## zinc-blende BeTe
hybrid DFT (HSE06) results
remark: of the electrons alone, at long wavelengths
refractive index (RI): 2.61
birefringence magnitude: 0.000
measured: refractive index = 2.65 (at 589 nm)

## anglesite (PbSO4)
HSEsol results
remark: of the electrons alone, at long wavelengths
refractive index (RI): 1.85
birefringence magnitude: 0.0205
measured: refractive index = 1.85 (at 589 nm, single value for anisotropic crystal), size of the birefringence = 0.017 (anglesite, at 589 nm, gamma minus alpha)